{"formula": "Li3CeSb2", "sg": "P-3m1, No. 164", "xc": "r²SCAN", "net spin moment [μ_B/atom]": 0.0}
{"formula": "enargite-type Cu3SbS4", "xc": "r2SCAN with spin–orbit coupling", "remark": "The undoped crystal's own electrons and holes change the coefficient by 10 μV/K or more up to 10²⁰ per cm³ at 300 K, up to 10²⁰ at 600 K and up to 10²¹ at 900 K, and the second set's often at heavier doping and lower temperature too. Those values, of which some even have their sign reversed, hang on the gap, and on giving electrons and holes the same relaxation time. r2SCAN usually makes a gap too narrow. HSE06 gives these bands a gap of 0.49 eV", "ratio of c-axis electrical conductivity to relaxation time at 300 K without doping [×10¹⁸ per Ω m s]": 0.84, "ratio of c-axis electrical conductivity to relaxation time at 600 K without doping [×10¹⁸ per Ω m s]": 3.3, "ratio of c-axis electrical conductivity to relaxation time at 900 K without doping [×10¹⁸ per Ω m s]": 7.4}